Calculated properties

Cu4Ni5O9 (C2/m) was studied in PET-OMat, harmonic, at constant volume, on a structure that the potential relaxed and DFT didn't, where its harmonic heat capacity at 298 K by a learned potential equals 371 J/(mol K). Within a learned potential, harmonic, at constant volume, on a structure that the potential relaxed and DFT didn't, Ru2TaGe (C2/m) is found to have a harmonic heat capacity at 298 K by a learned potential of 94.0 J/(mol K). ZrTi3H4 (Cmmm) (element: H) was studied in a learned potential, harmonic, at constant volume, on a structure that the potential relaxed and DFT didn't, where its harmonic heat capacity at 298 K by a learned potential equals 100.0 J/(mol K). Within a learned potential, harmonic, at constant volume, on a structure that the potential relaxed and DFT didn't, Bi2MnO6 (P312) is found to have a harmonic heat capacity at 298 K by a learned potential of 174.6 J/(mol K). Within PET-OMat, harmonic, at constant volume, on a structure that the potential relaxed and DFT didn't, LaHg3 (P63/mmc) is found to have a harmonic heat capacity at 298 K by a learned potential of 98.8 J/(mol K). In the lab, NaBO2 (R-3c) shows a heat capacity of 65.96 J/(mol K) (298.15 K). Within a learned potential, harmonic, at constant volume, on a structure that the potential relaxed and DFT didn't, NaBO2 (P21/c) is found to have a harmonic heat capacity at 298 K by a learned potential of 63.6 J/(mol K). Within PET-MAD, harmonic, at constant volume, on a structure that the potential relaxed and DFT didn't, NaCa4LaN2 (R-3m) is found to have a harmonic heat capacity at 298 K by a learned potential of 184.0 J/(mol K). CsTc2As2 (I4/mmm) was studied in a learned potential, harmonic, at constant volume, on a structure that the potential relaxed and DFT didn't, where its harmonic heat capacity at 298 K by a learned potential equals 117.5 J/(mol K). Within a learned potential, harmonic, at constant volume, on a structure that the potential relaxed and DFT didn't, KCu3S2 (P-3m1) (element: K) is found to have a harmonic heat capacity at 298 K by a learned potential of 138.0 J/(mol K). YOBr (R-3m) was studied in a learned potential, harmonic, at constant volume, on a structure that the potential relaxed and DFT didn't, where its harmonic heat capacity at 298 K by a learned potential equals 65.1 J/(mol K). Sc3BSe6 (P63/m) (element: B) was studied in a learned potential, harmonic, at constant volume, on a structure that the potential relaxed and DFT didn't, where its harmonic heat capacity at 298 K by a learned potential equals 224 J/(mol K). Hg2MoO4 (C2/c) was studied in a learned potential, harmonic, at constant volume, on a structure that the potential relaxed and DFT didn't, where its harmonic heat capacity at 298 K by a learned potential equals 140.0 J/(mol K). Experiment gives MoO3 (Pnma) a heat capacity of 17.6 cal/(mol K) (298 K). Within PET-MAD, harmonic, at constant volume, on a structure that the potential relaxed and DFT didn't, MoO3 (P-1) is found to have a harmonic heat capacity at 298 K by a learned potential of 73.2 J/(mol K). Within PET-MAD, harmonic, at constant volume, on a structure that the potential relaxed and DFT didn't, HfHgBi (P4/nmm) is found to have a harmonic heat capacity at 298 K by a learned potential of 73.8 J/(mol K). Nb2WGe2 (P4/mbm) (element: Ge) was studied in a learned potential, harmonic, at constant volume, on a structure that the potential relaxed and DFT didn't, where its harmonic heat capacity at 298 K by a learned potential equals 116.0 J/(mol K). KNaSO4 (Cmcm) was studied in a learned potential, harmonic, at constant volume, on a structure that the potential relaxed and DFT didn't, where its harmonic heat capacity at 298 K by a learned potential equals 123.2 J/(mol K). MoRuGe (Pnma) (element: Ge) was studied in a learned potential, harmonic, at constant volume, on a structure that the potential relaxed and DFT didn't, where its harmonic heat capacity at 298 K by a learned potential equals 69.3 J/(mol K). Within a learned potential, harmonic, at constant volume, on a structure that the potential relaxed and DFT didn't, Na5Li3Nb8O24 (R3) is found to have a harmonic heat capacity at 298 K by a learned potential of 768 J/(mol K). Within a learned potential, harmonic, at constant volume, on a structure that the potential relaxed and DFT didn't, Ca2MgWO6 (R3) is found to have a harmonic heat capacity at 298 K by a learned potential of 191 J/(mol K). CaPtP (P63/mmc) was studied in a learned potential, harmonic, at constant volume, on a structure that the potential relaxed and DFT didn't, where its harmonic heat capacity at 298 K by a learned potential equals 69.3 J/(mol K). CsNaLi3Cl5 (Pm) was studied in a learned potential, harmonic, at constant volume, on a structure that the potential relaxed and DFT didn't, where its harmonic heat capacity at 298 K by a learned potential equals 230 J/(mol K). Within a learned potential, harmonic, at constant volume, on a structure that the potential relaxed and DFT didn't, Ag2InGaSe4 (I-4) (element: Ag) is found to have a harmonic heat capacity at 298 K by a learned potential of 190.4 J/(mol K). Within a learned potential, harmonic, at constant volume, on a structure that the potential relaxed and DFT didn't, Cs3Pb2F7 (Cmc21) is found to have a harmonic heat capacity at 298 K by a learned potential of 284 J/(mol K). ScZr7Co16In8 (Fm-3m) was studied in a learned potential, harmonic, at constant volume, on a structure that the potential relaxed and DFT didn't, where its harmonic heat capacity at 298 K by a learned potential equals 752 J/(mol K).